monoclinic ordered Mg₀.₅Cd₀.₅Se (Cm); r2SCAN meta-GGA; Kurtz–Perry effective second-harmonic generation coefficient dKP 10.7 pm/V; maximum SHG coefficient d for parallel pump and harmonic polarizations 15.0 pm/V; Miller's delta 0.148 pm/V
RbB5O6(OH)4·2H2O (Aea2); r2SCAN meta-GGA; Kurtz–Perry effective second-harmonic generation coefficient dKP 0.05 pm/V; maximum SHG coefficient d for parallel pump and harmonic polarizations 0.12 pm/V; Miller's delta 0.033 pm/V
orthorhombic CdTiO₃ (Pmc2₁); r2SCAN meta-GGA; Kurtz–Perry effective second-harmonic generation coefficient dKP 12.3 pm/V; maximum SHG coefficient d for parallel pump and harmonic polarizations 19.4 pm/V; Miller's delta 0.088 pm/V
orthorhombic CaZn₃O₄ (Amm2); r2SCAN meta-GGA; Kurtz–Perry effective second-harmonic generation coefficient dKP 3.63 pm/V; maximum SHG coefficient d for parallel pump and harmonic polarizations 5.90 pm/V; Miller's delta 0.114 pm/V
tetragonal AgMgInF₆ (P4₂nm); r2SCAN meta-GGA; Kurtz–Perry effective second-harmonic generation coefficient dKP 0.70 pm/V; maximum SHG coefficient d for parallel pump and harmonic polarizations 0.80 pm/V; Miller's delta 0.292 pm/V
trigonal Li₂GeF₆ (P321); r2SCAN meta-GGA; Kurtz–Perry effective second-harmonic generation coefficient dKP 0.01 pm/V; maximum SHG coefficient d for parallel pump and harmonic polarizations 0.01 pm/V; Miller's delta 0.007 pm/V
triclinic Bi₃W₂SbO₁₂ (P1); r2SCAN meta-GGA; Kurtz–Perry effective second-harmonic generation coefficient dKP 8.67 pm/V; maximum SHG coefficient d for parallel pump and harmonic polarizations 11.7 pm/V; Miller's delta 0.086 pm/V
Pb4TiO6 (Cc); r2SCAN meta-GGA; Kurtz–Perry effective second-harmonic generation coefficient dKP 6.56 pm/V; maximum SHG coefficient d for parallel pump and harmonic polarizations 14.3 pm/V; Miller's delta 0.096 pm/V